Computed values

C14H4Te12 (P-1) was studied in r2SCAN+D3(BJ), where its maximum first-shell bond length around hydrogen equals 1.087 Å.

Within a dielectric-dependent hybrid + spin-orbit coupling, BaSnₓGe₁₋ₓO₃ (x = 0.25)/LaₓY₁₋ₓScO₃ (x = 0.5), strained to La₀.₅Y₀.₅ScO₃ (001) is found to have an E_v(BaSn₀.₂₅Ge₀.₇₅O₃) - E_v(La₀.₅Y₀.₅ScO₃) of 0.027 eV, a computed E_g(BaSn₀.₂₅Ge₀.₇₅O₃) of 1.583 eV and a computed E_g(La₀.₅Y₀.₅ScO₃) of 6.313 eV.

C₁₀H₁₅ClN₄O₂S (P1̄) was studied in r2SCAN+rVV10, where its principal component of the electric field gradient at the sulfur site equals 20.7 ×10²¹ V/m², its EFG asymmetry parameter η at the S site equals 0.82, its magnitude of the S quadrupole coupling constant equals 34.7 MHz, its highest ν_NQR(S) equals 19.2 MHz, its principal component of the electric field gradient at the chlorine site equals 4.03 ×10²¹ V/m² and its EFG asymmetry parameter η at the Cl site equals 0.77.

Within DFT (PBEsol), W₂CGe (R3m) is found to have a frequency of the lowest Γ-point optical mode (negative values denote imaginary frequencies) of 95.82 1/cm, a phonon-limited basal-plane resistivity at room temperature of 52.59 μΩ cm, a phonon-limited electrical resistivity ρ_c at room temperature of 62.83 μΩ cm, an electron-phonon coupling parameter of 1.594 and a 300 K electron mean free path of 1.788 nm.

Within r2SCAN meta-GGA, Gd₂Si₂O₇ (gadolinium pyrosilicate) (Pnma) (at T = 300 K) is found to have a frequency at 50% cumulative lattice thermal conductivity of 52 1/cm and a frequency at 90% cumulative lattice thermal conductivity of 128 1/cm.

Within PBEsol+DMFT at 600 K with a fixed double counting, paramagnetic, LiZn3Ti2V2N8 (P-4) (double counting: fixed, bands: pbesol, kelvin: 600) is found to have a DMFT-calculated electronic gap of the paramagnet of 0.0 eV, a DMFT mass enhancement of 1.20, a DMFT-calculated electronic heat capacity coefficient per f.u. of 15.2 mJ/(mol K²), a maximum persistent local magnetic moment along one axis in the paramagnetic state (DMFT) of 0.25 μ_B and a largest DMFT instantaneous local moment m_inst along the spin quantisation axis of 1.62 μ_B.

Within r2SCAN meta-GGA, Ba₈Zr₃Sb₄O₂₄ (I4/mmm) is found to have an energy separation ΔE to the next valence band of 0.03 eV.

Within r2SCAN meta-GGA, AgGe₂As₃ (Cc) is found to have a volume per atom of 23.9 Å^3/atom.